crystal	symmetry	functional	ab-plane electron-phonon resistivity at 300 K [μΩ-cm]	phonon resistivity ρph parallel to c at T = 300 K [μΩ-cm]	electron-phonon coupling strength λ	electronic mean free path at T = 300 K [nm]
Ta3Cu2	I4/mmm	r2SCAN	18.34	56.56	0.428	5.516